First-principles data

Task: estimate the WC result for cubic NbB (Fm-3m).
Answer: electronic DOS in a window of about ±0.4 eV centered on the Fermi energy 0.228 states/eV per atom

Q: What does r²SCAN+SOC give for the neutral tin vacancy in tetragonal Ba2SnBi2 (P4/mbm) (supercell of 30 atoms)?
A: The electronic DOS in a window of about ±0.4 eV centered on the Fermi energy is 0.422 states/eV per atom.

Q: What does DFT (PBEsol) give for tetragonal LaCu4AsP2 (P4/nmm)?
A: The electronic DOS in a window of about ±0.4 eV centered on the Fermi energy is 0.188 states/eV per atom.

Task: estimate the r²SCAN+SOC result for triclinic Hf4NbMoC5N (P1).
Answer: electronic DOS in a window of about ±0.4 eV centered on the Fermi energy 0.374 states/eV per atom